Simulation summary

Crystal; Space group; Functional; Result
AgAu; P4/nmm; AM05; volume of the conventional unit cell (Z = 2) 66.98 Å³
scandium(II) oxide; P63/mmc; MS-B86bl; "unit cell volume 45.65 Å³; number of atoms in the cell 4; volume per atom 11.41 Å³"